DFT results

At the r²SCAN level, InPtMg2Ba (space group I4mm, no. 107) shows a Bader partial charge averaged over Ba sites of 1.22 e, a Bader partial charge averaged over Mg sites of 1.38 e, a Bader partial charge averaged over Pt sites of -2.51 e and a Bader partial charge averaged over In sites of -1.47 e.

According to r²SCAN, InCo4Ti3 (space group R-3m, no. 166) has a Bader partial charge averaged over Ti sites of 1.35 e, a Bader partial charge averaged over Co sites of -1.01 e and a Bader partial charge averaged over In sites of -0.03 e.

According to r2SCAN+rVV10, C28H18Br4CuF2N2O2 (space group C2, no. 5) has a Bader partial charge averaged over F sites of -0.70 e.

At the r²SCAN level, Pt6Cu5Si (space group Cmmm) shows a Bader partial charge averaged over Pt sites of -0.55 e, a Bader partial charge averaged over Cu sites of 0.39 e and a Bader partial charge averaged over Si sites of 1.32 e.

At the r²SCAN level, Zn3AuHf4 (space group Pmm2, no. 25) shows a Bader partial charge averaged over Hf sites of 1.19 e, a Bader partial charge averaged over Au sites of -1.76 e and a Bader partial charge averaged over Zn sites of -1.00 e.

At the r²SCAN level, InNi7Ca2P3 (space group I-4m2, no. 119) shows a Bader partial charge averaged over Ca sites of 1.38 e, a Bader partial charge averaged over Ni sites of -0.11 e, a Bader partial charge averaged over In sites of 0.48 e and a Bader partial charge averaged over P sites of -0.81 e.

According to r²SCAN, InRh2Y2 (space group C2/c, no. 15) has a Bader partial charge averaged over Y sites of 1.64 e, a Bader partial charge averaged over Rh sites of -1.48 e and a Bader partial charge averaged over In sites of -0.31 e.

At the r²SCAN level, CaSiO3 (space group Imma) shows a Bader partial charge averaged over Ca sites of 1.59 e, a Bader partial charge averaged over Si sites of 3.35 e and a Bader partial charge averaged over O sites of -1.65 e.

At the r²SCAN level, Ga4MgY5 (space group P4/mmm, no. 123) shows a Bader partial charge averaged over Y sites of 1.37 e, a Bader partial charge averaged over Mg sites of -0.58 e and a Bader partial charge averaged over Ga sites of -1.57 e.

According to r²SCAN, InFe4Ti5 (space group P4/mmm, no. 123) has a Bader partial charge averaged over Ti sites of 1.16 e, a Bader partial charge averaged over Fe sites of -1.25 e and a Bader partial charge averaged over In sites of -0.82 e.

At the r²SCAN level, NaPr3Ge4O13 (space group P-1) shows a Bader partial charge averaged over Na sites of 0.89 e, a Bader partial charge averaged over Pr sites of 2.30 e, a Bader partial charge averaged over Ge sites of 2.44 e and a Bader partial charge averaged over O sites of -1.35 e.

According to r²SCAN, Ru4UB4 (space group I41/acd, no. 142) has a Bader partial charge averaged over U sites of 1.73 e, a Bader partial charge averaged over Ru sites of -0.18 e and a Bader partial charge averaged over B sites of -0.26 e.